Simulation summary

Crystal	Symmetry	Method	Result
Bi2Se3	C2/m, monoclinic	GFN1-xTB (tight binding)	volume of the unit cell 495.2 Å³; number of atoms in the cell 20; volume per atom 24.76 Å³
O4SbSeV	P1, triclinic	r2SCAN+U+rVV10	volume of the unit cell (77 atoms) 1070 Å³; volume per atom 13.90 Å³
BGaP2	P-4m2, tetragonal	PET-OMat-S (machine-learned potential)	volume of the unit cell (4 atoms) 63.68 Å³
Al2IrLa	Cmcm, orthorhombic	MACE-MPA-0 (machine-learned potential)	volume of the unit cell 332.9 Å³; number of formula units Z 4
Hf2V2W3	R-3m, rhombohedral	r2SCAN+D3(BJ)	volume of the unit cell (hexagonal axes, Z = 3) 340.8 Å³
Au2CsLiS2	Cccm, orthorhombic	PBEsol	volume of the unit cell 594.0 Å³; number of atoms in the cell 24
BiGaO3	Cm, monoclinic	SevenNet-0 (machine-learned potential)	volume of the unit cell (10 atoms) 137.4 Å³; volume per atom 13.74 Å³
SrZr2NbN5	Pnma	r2SCAN	volume of the unit cell 474.8 Å³; number of atoms in the cell 36
BeHMgP	P3m1, trigonal	HSE06	volume of the unit cell 47.86 Å³; number of formula units Z 1
ScTc2	P63/mmc, hexagonal	r2SCAN	volume of the unit cell 403.2 Å³; number of atoms in the cell 24
F5HgRb2	P4/mmm, tetragonal	PBEsol	volume of the unit cell (Z = 1) 167.4 Å³
Ag2InSn3	Fmm2, orthorhombic	HSE06	volume of the unit cell 564.1 Å³; number of atoms in the cell 24
N3Sn2Ti5	R-3m, rhombohedral	r2SCAN	volume of the unit cell (hexagonal axes, 30 atoms) 399.0 Å³
As2Bi2O4Se3	Amm2, orthorhombic	SevenNet-l3i5 (machine-learned potential)	volume of the unit cell (22 atoms) 401.5 Å³; volume per atom 18.25 Å³
Mg2PbTe5Zn2	R3m, rhombohedral	r2SCAN	volume of the unit cell (hexagonal axes) 1014 Å³; number of atoms in the cell 30
As2O8PtSr	C2/m, monoclinic	PBEsol	volume of the unit cell (Z = 2) 326.7 Å³
alpha-GeTe	R3m, rhombohedral	r2SCAN+rVV10	volume of the unit cell (hexagonal axes, 6 atoms) 162.8 Å³
AsAu3Ba6Sb2	Immm, orthorhombic	HSE06	volume of the unit cell 819.8 Å³; number of atoms in the cell 24
B2Te5	I4/m	PET-OMAD-S (machine-learned potential)	volume of the unit cell (14 atoms) 356.2 Å³
MnNaO4Pd	Imma, orthorhombic	r2SCAN+U	volume of the unit cell 332.6 Å³; number of atoms in the cell 28
Cu6Ga2BiSb	P-6m2	PBEsol	volume of the unit cell 164.8 Å³; number of formula units Z 1
FeGe2Li3Y3	P-62m, hexagonal	PBE	volume of the unit cell (Z = 1) 185.2 Å³
La2Pd3Sb	P63/mmc, hexagonal	r2SCAN	volume of the unit cell (12 atoms) 290.0 Å³; volume per atom 24.17 Å³
Sr3Mn2Cu2Sb4	P-3m1	r2SCAN+rVV10	volume of the unit cell (Z = 1) 292.4 Å³
K2MgSe4Sn	I-42m, tetragonal	r2SCAN+rVV10	volume of the unit cell 439.8 Å³; number of atoms in the cell 16
Ni2O6TiZr	R3, rhombohedral	PBE	volume of the unit cell (hexagonal axes) 326.7 Å³; number of formula units Z 3; volume per atom 10.89 Å³
gamma-CuTi-type AgZr	-	PET-MAD-S 1.6 (machine-learned potential)	volume of the unit cell (4 atoms) 80.54 Å³; volume per atom 20.13 Å³
BiRbTl2	Fm-3m, cubic	r2SCAN+rVV10	volume of the unit cell (Z = 4) 535.5 Å³
AgBiSb2Te4	I4/mmm, tetragonal	PBEsol	volume of the unit cell (Z = 2) 469.1 Å³
C2Hf4Pb2Zn	R3m, rhombohedral	r2SCAN	volume of the unit cell (hexagonal axes) 525.1 Å³; number of atoms in the cell 27
BaBr3Cs	R-3c, rhombohedral	B3LYP	volume of the unit cell (hexagonal axes, Z = 6) 1491 Å³
PbBi2O4Br2	I4/mmm	r2SCANh	volume of the unit cell (18 atoms) 335.9 Å³